Calculated properties

## Sc6NbO12 (space group R-3), (14-50) facet, top layer O, then Sc6NbO10
DFT-r2SCAN results
half the trace of the surface stress tensor (tensile positive): 1.9 N/m

## Fe5Ga3 (space group Cmmm), (110) facet, top layer half a layer of FeGa, then FeGa and 2 Fe
DFT-r2SCAN results
half the trace of the surface stress tensor (tensile positive): 2.8 N/m